Mg4VO5 (magnesium vanadium oxide) (space group C2/m, monoclinic), temperature: 300 by r2SCAN+U (remark: without scattering by spins) => lattice thermal conductivity along a at 300 K by the Boltzmann equation in r2SCAN+U 27.57 W/(m K), lattice thermal conductivity along c at 300 K by the Boltzmann equation in r2SCAN+U 25.74 W/(m K)
SrCaCr(PO4)2 (space group P-1) by r2SCAN+U (remark: without scattering by spins) => lattice thermal conductivity along a at 300 K by the Boltzmann equation in r2SCAN+U 1.99 W/(m K), lattice thermal conductivity along b at 300 K by the Boltzmann equation in r2SCAN+U 1.96 W/(m K), lattice thermal conductivity along c at 300 K by the Boltzmann equation in r2SCAN+U 2.04 W/(m K), lattice thermal conductivity in its best direction at 300 K by the Boltzmann equation in r2SCAN+U 2.45 W/(m K), mean lattice thermal conductivity with one isotope of each element at 300 K by the Boltzmann equation in r2SCAN+U 2.03 W/(m K)